Calculated properties

Crystal  Symmetry  Case  Functional  Remark  Result
orthorhombic Ca2Au  #62  -  r2SCAN meta-GGA  -  mean Bader basin volume V_Bader of Ca 16.9 Å^3; mean Bader basin volume V_Bader of Au 52.2 Å^3
α-MgAgSb  -  neodymium substitutional on silver, site 4a at 0 0 0.25, in the growth that favours it most  r2SCAN with HSE06 band edges  further charges may be stable  E_form at the VBM (q = +2) 2.17 eV; E_form at the VBM (q = +1) 2.38 eV